Simulation summary

Compound; Space group; Method; Remark; Photon energy at which the direct absorption coefficient reaches 1 μm⁻¹ [eV]; Calculated absorption onset relative to the band gap [eV]; Photon energy at which the direct absorption coefficient reaches 10 μm⁻¹ [eV]; Direct-transition absorption coefficient α(589 nm) [per μm]; Theoretical maximum power conversion efficiency of a 0.5 μm thick solar cell from direct absorption [%]
NaCa2PuF8; I4/mmm; r2SCAN shifted to the HSE06 gap; -; 3.68; 0.04; 6.98; 0.00; 0.2
Cd2GeO4; Fddd; r2SCAN shifted to the HSE06 gap; -; 3.17; 0.49; 3.99; 0.00; 2.9
Ca3WO6; C2/m; r2SCAN shifted to the HSE06 gap; -; 4.91; 0.30; 5.06; 0.00; 0.0
C17H10BrNO4; P2_1; r2SCAN+rVV10 shifted to the HSE06 gap; -; 3.57; 0.06; 3.60; 0.00; 1.0
CsBiSnBr6; P312; r2SCAN+rVV10 shifted to the HSE06 gap; -; 3.42; 0.22; 4.33; 0.00; 1.6
Sc3SBr7; P3m1; r2SCAN+rVV10 shifted to the HSE06 gap; -; 3.73; 0.09; 4.23; 0.00; 0.5
K2S2O6; P321; r2SCAN shifted to the HSE06 gap; -; 7.04; 0.03; 7.13; 0.00; 0.0
Pb3MgTa2O9; P-3m1; r2SCAN shifted to the HSE06 gap; -; 3.76; 0.01; 4.54; 0.00; 0.4
CeCr(BO3)2; R-3; r2SCAN+U shifted to the HSE06 gap; -; 5.39; 1.75; 5.67; 0.00; 0.2
Ag3SbBr2F6; C2/m; r2SCAN shifted to the HSE06 gap; -; 3.74; 0.98; 4.36; 0.00; 1.2
K3DyAs2S8; C2/c; r2SCAN+rVV10 shifted to the HSE06 gap; 4f levels left out; 3.16; 0.39; 3.61; 0.00; 2.8
Nd4Si2O7S3; I4_1/amd; r2SCAN shifted to the HSE06 gap; 4f levels left out; 3.89; 0.28; 4.31; 0.00; 0.2
KSbClF3; Pbca; r2SCAN shifted to the HSE06 gap; -; 5.86; 0.03; 5.88; 0.00; 0.0
C4H8Br2CdN8; P2_1/c; r2SCAN+rVV10 shifted to the HSE06 gap; -; 5.19; 0.45; 5.41; 0.00; 0.0
RbBe2AsH2; Cmcm; r2SCAN shifted to the HSE06 gap; -; 3.70; 0.62; 4.36; 0.00; 1.0
C16H15NO2; P-1; r2SCAN+rVV10 shifted to the HSE06 gap; -; 3.73; 0.50; 4.45; 0.00; 1.1
Pb(SeO3)2; P2_1/c; r2SCAN shifted to the HSE06 gap; -; 3.13; 0.44; 3.45; 0.00; 2.9
CaCrAmO4; P-1; r2SCAN+U shifted to the HSE06 gap; -; 3.01; 0.00; 3.10; 0.00; 4.4
RbK2AsO4; I-42m; r2SCAN shifted to the HSE06 gap; -; 5.88; 0.72; 6.39; 0.00; 0.0
Mg2Pt3O8; R-3m; r2SCAN shifted to the HSE06 gap; -; 3.57; 0.06; 3.86; 0.00; 1.0
RbAgH2; I-42d; r2SCAN shifted to the HSE06 gap; -; 3.80; 0.43; 4.16; 0.00; 0.3
C26H36N2O10Zn; C2; r2SCAN+rVV10 shifted to the HSE06 gap; -; 5.04; 0.03; 5.07; 0.00; 0.0
PbTi2O5; Pmmn; r2SCAN shifted to the HSE06 gap; -; 4.48; 0.72; 4.78; 0.00; 0.0
RbMgInF6; Imma; r2SCAN shifted to the HSE06 gap; -; 7.30; 0.40; 8.15; 0.00; 0.0
LiI; P6_3/mmc; r2SCAN shifted to the HSE06 gap+SOC; -; 5.09; 0.05; 5.57; 0.00; 0.0
SrNpO3; Imma; r2SCAN shifted to the HSE06 gap; -; 3.59; 0.14; 3.92; 0.00; 0.9
CaTcCl6; C2/m; r2SCAN+rVV10 shifted to the HSE06 gap; -; 3.17; 0.03; 3.45; 0.00; 2.6
CsNaMgO2; C2/c; r2SCAN shifted to the HSE06 gap; -; 4.82; 0.14; 5.80; 0.00; 0.0
KP4N7; Pnma; r2SCAN shifted to the HSE06 gap; -; 5.67; 0.30; 6.40; 0.00; 0.0
SrAcTcN4; P2_1/m; r2SCAN shifted to the HSE06 gap; -; 3.15; 0.19; 3.43; 0.00; 3.0
Dy3NiGaS7; P6_3; r2SCAN shifted to the HSE06 gap; 4f levels left out; 2.97; 0.12; 3.08; 0.00; 4.7
RaLa2Fe2O7; I4/mmm; r2SCAN+U shifted to the HSE06 gap; -; 3.88; 0.16; 3.99; 0.00; 0.1